Calculations on HgZnS₂ (Pmn2₁) with PBEsol yield a unit cell volume of 184.6 Å³ and a number of formula units Z of 2.

With PBE, we obtain for InKP₂S₇ (C2) a unit cell volume of 602.5 Å³, a number of atoms in the cell of 22 and a volume per atom of 27.39 Å³.